Computed values

cubic PbHfO3 (space group Pm-3m) was studied in PET-MAD-S 1.6 (machine-learned potential), where its conventional cell volume (Z = 1) equals 70.41 Å³.
α-ZrNI (space group Pmmn) was studied in PET-MAD-S 1.6+D3(BJ) (machine-learned potential), where its volume of the conventional unit cell equals 144.5 Å³, its number of atoms in the cell equals 6 and its volume per atom equals 24.08 Å³.